DFT results

## Ti₄BN₃ [Pm3̄m]
mBEEF results
unit cell volume: 78.66 Å³
number of atoms in the cell: 8

## C₁₄H₁₄Cl₂HgN₂O [P1̄]
rVV10 results
remark: doubtful: the cell isn't fully relaxed
unit cell volume (Z = 2): 733.4 Å³

## ScInSe₃ [Cmc2₁]
r2SCAN+rVV10 results
volume of the conventional unit cell (20 atoms): 531.2 Å³
volume per atom: 26.56 Å³

## Th5GeSb4 [I4/m]
r2SCAN+rVV10 results
unit cell volume: 624.8 Å³
number of atoms in the cell: 20